Simulation summary

Within MACE-MPA-0 (machine-learned potential), PbAl2ZrO6 (R32) is found to have a conventional cell volume (hexagonal axes, 30 atoms) of 326.3 Å³ and a volume per atom of 10.88 Å³.
NaAlSnTe2Se2 (C2) was studied in SCAN, where its conventional cell volume equals 461.4 Å³ and its number of formula units Z equals 2.